Cd2Hg4STe5 [P3m1], +1.5% uniaxial strain along [1-100], other dimensions held
functional: r2SCAN
lowest Γ-point phonon frequency excluding acoustic modes (imaginary reported as negative): 12.02 cm-1

Ba2 Ge3 Zn1 [P63/mmc]
functional: r2SCAN
wavelength at the reflectance minimum: 540 nm
dip reflectivity R_dip: 42 %

Ba3 C3 N3 Rh1(0001) slab [P63/m], 5.7 Å thick film
functional: HISS
surface electron affinity: 1.40 eV

β-YAl3 [R-3m]
functional: r2SCAN
ρλ figure of merit along the worst transport axis: 19.9 ×10⁻¹⁶ Ω m²

MnCoP4 [P2/m], on the lattice of MnRuP4
functional: r²SCAN+rVV10
calculated energy gap: 0.00 eV

Be2TeS [I-42d], holes
functional: r²SCAN + SOC
thermopower at 600 K for a doping level of 1e+18 cm⁻³: 611 uV/K
thermopower at 600 K for a doping level of 1e+19 cm⁻³: 416 uV/K
thermopower at 600 K for a doping level of 1e+20 cm⁻³: 239 uV/K
thermopower at 600 K for a doping level of 1e+21 cm⁻³: 111 uV/K

τ-boride Co21Al2B6
functional: r2SCAN
compression modulus: 234 GPa

Al1 Ni1 Zn1 Zr1 [F-43m]
functional: r2SCAN
formation energy: -0.47 eV atom⁻¹

Au3 Ba4 Ge20 [Pm-3n]
functional: r²SCAN0
formation energy: -0.36 eV atom⁻¹

Ag(001) on Si-ended V3Si(111) (A15 structure)
functional: r²SCAN+rVV10
work of separation W_sep: 2.48 J m-2
adhesion energy Wad (capped at twice the metal's surface energy): 2.48 J m-2
wetting angle θ: 23 deg
metal–substrate distance: 1.60 Å

Re1 W2 [Cmmm]
functional: HSE06
lowest Γ-point phonon frequency excluding acoustic modes (imaginary reported as negative): 63.31 cm-1

Bi1 In2 Ni4 Sb1 Ti4 [I-4], -0.5% (001) biaxial strain
functional: HSEsol
remark: without LO-TO splitting
highest phonon wavenumber at q = 0 (without LO–TO splitting): 280 cm-1